Simulation summary

At the r²SCAN level, TlPt(PO4)2 (space group R-3) shows a cell volume V (hexagonal axes) of 466.6 Å³ and a number of atoms in the cell of 36.

According to PBEsol, In4AuSb5 (space group Imm2) has a unit cell volume (20 atoms) of 667.3 Å³.

At the PET-OMat-S (machine-learned potential) level, Co2ZnAl3 (space group P4/mmm) shows a unit-cell volume of 77.20 Å³ and a number of atoms in the cell of 6.

At the MACE-MPA-0 (machine-learned potential) level, KSbO2S (space group P4mm) shows a unit cell volume of 98.05 Å³, a number of formula units Z of 1 and a volume per atom of 19.61 Å³.